Computed values

formula  space group  theory  energy spacing of the two uppermost valence bands [eV]
C2H6O6Sr  P212121, #19  r2SCAN+rVV10  0.00